{"formula": "Rb3GdCu2S4", "sg": "R-3m", "xc": "r2SCAN", "net magnetic moment per formula unit [μB]": 0.00}
{"formula": "Ca2Rh6B3", "sg": "P-6m2", "xc": "r2SCAN", "net magnetic moment [μB per formula unit]": 0.00}